First-principles data

## Fe3GaAl2 (space group Pmmm)
r2SCAN meta-GGA results
mean Bader charge (Fe): -0.92 e
mean Bader charge (Ga): -0.15 e
mean Bader charge (Al): 1.45 e

## Sr2Au3Sn6 (space group P-62m)
r2SCAN meta-GGA results
mean Bader charge (Sr): 1.43 e
mean Bader charge (Au): -1.14 e
mean Bader charge (Sn): 0.09 e

## CaMn2O4 (space group Cmcm)
r²SCAN+U results
mean Bader charge (Ca): 1.57 e
mean Bader charge (Mn): 1.80 e
mean Bader charge (O): -1.29 e

## Cu5Ge4 (space group C2)
r2SCAN meta-GGA results
mean Bader charge (Cu): -0.02 e
mean Bader charge (Ge): 0.03 e

## Ga2AlCrS6 (space group C2/c)
r2SCAN meta-GGA results
mean Bader charge (Ga): 1.35 e
mean Bader charge (Al): 2.37 e
mean Bader charge (Cr): 1.43 e
mean Bader charge (S): -1.08 e

## C6H14Cl2N8Sn (space group P21/c)
r²SCAN+rVV10 results
mean Bader charge (Sn): 1.92 e
mean Bader charge (C): 0.58 e
mean Bader charge (N): -0.84 e
mean Bader charge (H): 0.20 e
mean Bader charge (Cl): -0.72 e

## HfZr5 (space group Cmmm)
r2SCAN meta-GGA results
mean Bader charge (Hf): -0.62 e
mean Bader charge (Zr): 0.13 e

## TlPbAlF6 (space group Imma)
r2SCAN meta-GGA results
mean Bader charge (Tl): 0.91 e
mean Bader charge (Pb): 1.63 e
mean Bader charge (Al): 2.64 e
mean Bader charge (F): -0.86 e

## KLiCd3O4 (space group Cm)
r2SCAN meta-GGA results
mean Bader charge (K): 0.82 e
mean Bader charge (Li): 0.89 e
mean Bader charge (Cd): 1.15 e
mean Bader charge (O): -1.29 e

## HfVO4 (space group P2/c)
r²SCAN+U results
mean Bader charge (Hf): 2.76 e
mean Bader charge (V): 2.21 e
mean Bader charge (O): -1.24 e

## La3Pt4Sb4 (space group Immm)
r2SCAN meta-GGA results
mean Bader charge (La): 1.64 e
mean Bader charge (Pt): -1.13 e
mean Bader charge (Sb): -0.10 e

## Ba2MgPt4Sb3 (space group P-4m2)
r2SCAN meta-GGA results
mean Bader charge (Ba): 1.29 e
mean Bader charge (Mg): 1.53 e
mean Bader charge (Pt): -1.22 e
mean Bader charge (Sb): 0.25 e

## CoIrCuGe (space group F-43m)
r2SCAN meta-GGA results
mean Bader charge (Co): 0.27 e
mean Bader charge (Ir): -0.93 e
mean Bader charge (Cu): 0.22 e
mean Bader charge (Ge): 0.43 e

## TaRh2Zn (space group I4/mmm)
r2SCAN meta-GGA results
mean Bader charge (Ta): 1.51 e
mean Bader charge (Rh): -0.88 e
mean Bader charge (Zn): 0.25 e

## Ba2V3F10 (space group C2/m)
r²SCAN+U results
mean Bader charge (Ba): 1.74 e
mean Bader charge (V): 1.61 e
mean Bader charge (F): -0.83 e

## nickel monoaluminide (space group R-3)
r2SCAN meta-GGA results
mean Bader charge (Ni): -1.86 e
mean Bader charge (Al): 1.86 e